First-principles data

Crystal  Space group  Theory  Result
Rb2TlCu2Cl6  P-1  r²SCAN+rVV10  energy above the ground-state hull 46 meV/atom; crystal binding energy relative to isolated atoms 3.20 eV atom⁻¹; density of states at the Fermi level 0.46 per eV per atom; unrenormalized Sommerfeld coefficient γ0 11.9 mJ/(mol K²); crystal density 3.77 g/cm^3; formation enthalpy with spin-orbit coupling -1.357 eV atom⁻¹
UCuAsN  #129  DFT-r2SCAN  energy above the ground-state hull 0.0 meV/atom; crystal binding energy relative to isolated atoms 5.33 eV atom⁻¹; density of states at the Fermi level 0.39 per eV per atom; unrenormalized Sommerfeld coefficient γ0 3.72 mJ/(mol K²); crystal density 10.55 g/cm^3; formation enthalpy with spin-orbit coupling -1.108 eV atom⁻¹
LaCoP  #194  DFT-r2SCAN  energy above the ground-state hull 195 meV/atom; crystal binding energy relative to isolated atoms 5.03 eV atom⁻¹; density of states at the Fermi level 0.66 per eV per atom; unrenormalized Sommerfeld coefficient γ0 4.65 mJ/(mol K²); crystal density 6.63 g/cm^3
VWFe  P4/nmm  DFT-r2SCAN  energy above the ground-state hull 54 meV/atom; crystal binding energy relative to isolated atoms 5.83 eV atom⁻¹; density of states at the Fermi level 0.44 per eV per atom; unrenormalized Sommerfeld coefficient γ0 3.09 mJ/(mol K²); crystal density 11.68 g/cm^3; formation enthalpy with spin-orbit coupling -0.051 eV atom⁻¹